DFT results

r2SCAN predicts that Ba2Sr2Bi2S in I4/mmm (remark: doubtful: the cell and its end members may not have kept one structure) has a Sr<sub>4</sub>Bi<sub>2</sub>S–Ba<sub>4</sub>Bi<sub>2</sub>S mixing energy (I4/mmm endmembers as reference) of -79.94 meV/atom.